DFT results

- WMo2Al (P42/mmc): r2SCAN+SOC unit-cell volume 121.6 Å³, number of atoms in the cell 8